Calculated properties

With SevenNet-l3i5 (machine-learned potential), we obtain for TaMnRh2 in P4/mmm (remark: doubtful: it relaxed to a cell whose proportions differ from the given one's by over 8%) a volume of the conventional unit cell of 180.3 Å³ and a number of atoms in the cell of 12.
With PET-OMAD-S+D3(BJ) (machine-learned potential), we obtain for In₂GaN₃ in P3m1 a volume of the conventional unit cell of 83.23 Å³ and a number of atoms in the cell of 6.
With HSE06 hybrid DFT, we obtain for ZrTiNbAu in Cmm2 a volume of the conventional unit cell of 147.7 Å³ and a number of formula units Z of 2.
With r2SCAN meta-GGA, we obtain for YOBr (yttrium oxybromide) in R3̄m a volume of the conventional unit cell (hexagonal axes, 18 atoms) of 387.2 Å³ and a volume per atom of 21.51 Å³.